First-principles data

Formula; Space group; Functional; Remark; Result
tetragonal Mo3N3Zr; P4mm; r²SCAN; the magnetic order is undecided; magnetic moment 0.00 μB per atom
cubic LaPd4Sn12; Im-3; r²SCAN; -; "reflectance (450 nm) 66 %; reflectance (550 nm) 67 %; reflectance (633 nm) 65 %; reflectance (650 nm) 65 %"